DFT results

Crystal	Space group	System	Functional	Electronic density of states near the Fermi level (within about 0.4 eV) [states/eV per atom]
monoclinic Hf5Te8	C2/m	S dopant on a Te site (S_Te) (site 1 of 3), 1/16 substitution	r2SCAN+rVV10	0.440